DFT results

r²SCAN+rVV10 run on sodium palladium chloride (Na2PdCl6) (Fm-3m) finished: magnetic moment per atom = 0.00 μB per atom
r2SCAN run on thorium rhenium carbide (Th2ReC3) (Immm) finished: magnetic moment per atom = 0.00 μB per atom
r²SCAN+rVV10 run on RbHgScSe3 (C2/m) finished: magnetic moment per atom = 0.00 μB per atom
PBE run on K2(NH3)H2 (Amm2) finished: magnetic moment per atom = 0.00 μB per atom
rev-vdW-DF2 run on Y2CBr2 (R-3m) finished: magnetic moment per atom = 0.00 μB per atom
r2SCAN run on RbHfTaO5 (C2/m) finished: magnetic moment per atom = 0.00 μB per atom
r²SCAN+rVV10 run on Pd5IrTe4 (C2) finished: magnetic moment per atom = 0.00 μB per atom
r2SCAN run on Pd-Cu-Al compound PdCuAl2 (Fm-3m) finished: magnetic moment per atom = 0.00 μB per atom
r2SCAN run on TlAtF6 (R-3) finished: magnetic moment per atom = 0.00 μB per atom
PBE run on NaCl-type CeO finished: magnetic moment per atom = 0.00 μB per atom
PBEsol run on Sr-Mg-Cd compound SrMg2Cd2 (I4/mmm) finished: magnetic moment per atom = 0.00 μB per atom
r2SCAN run on titanium molybdenum boride (Ti2MoB2) (P4/mbm) finished: magnetic moment per atom = 0.00 μB per atom